Calculated properties

According to AM05, wadeite-type K2Si4O9 has an a-axis lattice constant of 6.652 Å and a length of lattice vector c of 9.587 Å. Experimentally, K2Si4O9 (P63/m) has a = 6.612, c = 9.51 Å (high-pressure phase K2SiSi3O9). At the PBE+U level, K2V6O13 (space group No. 12) shows a mean atomic volume of 12.8 A^3/atom. At the r2SCAN+rVV10 level, Ta2B (001) with a SrPd2 (100) overlayer shows a work per unit area to separate the interface into two free surfaces of 3.33 J/m², a minimum distance across the interface d_min of 2.55 Å and a contact potential difference Φ(film) − Φ(substrate) of -1.18 eV. According to hybrid DFT (HSE06), Mo on Ti's site in amorphous TiO2 (remark: this method failed its lab check; a learned potential made the glass) has a site-to-site standard deviation of the ε(+2/+1) transition level relative to the valence band maximum of 0.14 eV, a site-to-site standard deviation of the ε(+1/0) transition level relative to the valence band maximum of 0.13 eV and a site-to-site standard deviation of the ε(0/-1) transition level relative to the valence band maximum of 0.12 eV. At the r2SCAN+rVV10 level, BaLa2CuS4 (space group No. 63) shows a magnitude of e²qQ/h at the La site of 16.0 MHz, a highest NQR transition frequency for La of 3.43 MHz, a main component Vzz of the EFG tensor at Cu of -0.59 ×10²¹ V/m², an asymmetry parameter of the electric field gradient at Cu of 0.79, a magnitude of e²qQ/h at the Cu site of 3.16 MHz and a highest NQR transition frequency for Cu of 1.74 MHz. According to hybrid DFT (HSE06), Sc2VO5 (space group No. 1) has a calculated direct band gap of 1.48 eV. At the r2SCAN+rVV10 level, a-Al-Si-O-N (cation ratio Al:Si = 65:35, N/(N+O) = 0.48) (remark: a learned potential made the glass; this method failed its lab check; its conductivities tend to be low) shows an AF thermal conductivity at 100 K of 0.533 W m-1 K-1, an AF thermal conductivity at 150 K of 0.855 W m-1 K-1, an AF thermal conductivity at 200 K of 1.10 W m-1 K-1, an AF thermal conductivity at 250 K of 1.29 W m-1 K-1, an AF thermal conductivity at 400 K of 1.60 W m-1 K-1 and an AF thermal conductivity at 500 K of 1.71 W m-1 K-1. At the hybrid DFT (HSE06) level, Na2Se2 (space group No. 194) shows a calculated direct band gap of 1.42 eV and a calculated SOC-corrected band gap of 1.28 eV. At the DFT (r2SCAN) level, LaCu4Ag (space group No. 216) shows a plasma frequency of 3.54 eV, an rms electron group velocity at EF of 4.37 ×10⁵ m/s and a ρ0 × λ of 18.8 ×10⁻¹⁶ Ω m². According to r2SCAN+SOC, CaNd2Ni4Ga2 (space group No. 12) has a DOS within ~0.4 eV of EF of 0.821 states/eV per atom, a maximum local spin moment of 2.877 μB and a largest single-atom μ_orb (magnitude) of 0.526 μB. At the the study of a defect (r2SCAN, against HSE06's band edges, with one trapped carrier's self-interaction removed) level, a tin monovacancy in SnTa2O6 (space group No. 15) shows an E_f(defect) at EF = (EV + EC)/2 for the most favorable chemical potentials of 0.87 eV and a defect formation energy E_f (most stable site, EF at mid-gap, growth conditions favoring the defect) of 0.87 eV. According to DFT (r2SCAN), the La 3d core level of La4Ga6O15 (space group No. 46) (reference: fcc lanthanum, in space group 225) has an initial-state shift of -2.89 eV. According to DFT (r2SCAN), La2Zr2O7 (010) (space group No. 12) (La-terminated, with 2 O beneath, from the bulk band edges) has a surface ionization energy of 5.44 eV. According to DFT (r2SCAN), NdHO (space group No. 129) (T = 600 K) has a 50% thermal conductivity accumulation frequency at 100 nm grain size of 72 cm-1 and a 90% thermal conductivity accumulation frequency at 100 nm grain size of 154 cm-1. At the MACE-MPA-0+D3(BJ) (machine-learned potential) level, Na7LiS4 (space group No. 6) shows a bulk modulus B0 of 35 GPa. At the r2SCAN shifted to the HSE06 gap level, Pr2Mn3Sb4S12 (space group No. 2) (remark: 4f levels left out) shows a calculated absorption threshold measured from the band-gap energy of 0.38 eV, a threshold energy for direct absorption of 10 per micrometer of 2.54 eV, a direct absorption coefficient at 589 nm of 0.85 per μm and a η_max of an ideal 0.5 μm thick solar cell (direct transitions only) of 16.7 %. According to DFT (r2SCAN), Ba2AgZn6Ga (space group C2/m) has a Ba 5d partial density of states at the Fermi level per eV per Ba atom of 0.85, an Ag 4d partial density of states at the Fermi level per eV per Ag atom of 0.052, a Zn 3d partial density of states at the Fermi level per eV per Zn atom of 0.007, a Ga 4s partial density of states at the Fermi level per eV per Ga atom of 0.028 and a Ga 4p partial density of states at the Fermi level per eV per Ga atom of 0.50. At the DFT (r2SCAN) level, Sr4IrGa (space group No. 15) shows an iridium 5d occupation number per atom of 8.8, an EF-referenced center of mass of the occupied Ir 5d partial DOS of -1.97 eV, a gallium 4s occupation number per atom of 1.7, an EF-referenced center of mass of the occupied Ga 4s partial DOS of -5.64 eV, a gallium 4p occupation number per atom of 3.4 and an EF-referenced center of mass of the occupied Ga 4p partial DOS of -0.87 eV. At the DFT (r2SCAN) level, V2MoRh (space group No. 63) shows an elastic shear modulus of 105 GPa, a Young modulus of 273 GPa, a Poisson ratio of 0.30, a theoretical density of 8.98 g/cm3, a bulk modulus B of 228 GPa and a universal anisotropy of 0.02. According to DD-RSH-CAM, a sulfur monovacancy in Ag2CdSnS4 (space group No. 121) has a (2+/0) charge transition level above the VBM of 0.61 eV and a (2+/0) charge transition level below the CBM of 1.13 eV. At the DFT (r2SCAN) level, Sc4CoAg3 (space group No. 123) shows an elastic stiffness constant C11 of 132 GPa, an elastic stiffness constant C12 of 61.2 GPa, an elastic stiffness constant C13 of 78.2 GPa, an elastic stiffness constant C33 of 118 GPa, an elastic stiffness constant C44 of 50.6 GPa and an elastic stiffness constant C66 of 42.2 GPa. At the r2SCAN+rVV10 level, InGaP2 (001) [zincblende (100)] with a SrTiO3 (100) overlayer, fit 4 shows a work per unit area to separate the interface into two free surfaces of 1.37 J/m², a minimum distance across the interface d_min of 1.86 Å and a dipole-induced potential shift at the interface of -0.414 eV. According to DFT-PBEsol, RbTaSI3Cl (space group P1) has a nearest-neighbor distance averaged over I atoms of 2.762 Å. At the DFT-PBEsol level, TiIr2RhAl4 (11-20) (space group No. 166) (4.3 Å slab) (remark: not the ground state) shows a calculated Eg of 0.00 eV. At the r2SCAN+rVV10 with HSE06 band edges level, substitutional silver on the cadmium site in zincblende CdTe (space group No. 216) (defect formation energy minimized over growth conditions) shows a defect formation energy ΔHD,q (q = 0, EF = EV) of 0.89 eV and a defect formation energy ΔHD,q (q = -1, EF = EV) of 1.07 eV. At the DFT (r2SCAN) level, layered perovskite Sr2RuO4 (101) (terminated by half a plane of O, with Sr beneath) shows a workfunction of 2.41 eV. According to DFT (r2SCAN), K2ReN3 (space group No. 63) has an average Bader volume of K of 21.7 Å^3, an average Bader volume of Re of 14.0 Å^3 and an average Bader volume of N of 21.2 Å^3. According to r2SCAN+rVV10, MgB4 (100) with a TaB2 (10-11) overlayer has a minimum distance across the interface d_min of 1.78 Å and a dipole-induced potential shift at the interface of 0.881 eV. According to DFT (r2SCAN), Cr2MnNi9 (space group No. 123) has a bare intraband plasma frequency ħω_p of 3.86 eV, a lowest bare plasma energy over all polarisations of 3.60 eV, a lowest plasmon energy of 11.76 eV, a solar absorptance of an opaque sample of 35 %, a T_vis of a 10 nm film of 12 % and a hyperbolic window width of 0.00 eV. According to DFT (r2SCAN), BaCa4Ge3 (space group No. 123) has a barium 5p occupation number per atom of 6.0, an EF-referenced center of mass of the occupied Ba 5p partial DOS of -14.09 eV, a germanium 4s occupation number per atom of 1.6, an EF-referenced center of mass of the occupied Ge 4s partial DOS of -7.88 eV, a germanium 4p occupation number per atom of 4.2 and an EF-referenced center of mass of the occupied Ge 4p partial DOS of -1.59 eV. According to r2SCAN+rVV10, C16H14BaO8 (space group No. 15) has an elastic shear modulus of 6.7 GPa, a Young modulus of 17.4 GPa, a Poisson ratio of 0.29, a theoretical density of 1.92 g/cm3, a bulk modulus B of 12.7 GPa and a universal anisotropy of 2.0. At the DFT (r2SCAN) level, SrCu2Sb2 (100) (space group No. 129) (SrCu2Sb2-terminated, with SrCu2Sb2 beneath) shows a mean in-plane tensile surface stress of 2.1 N/m.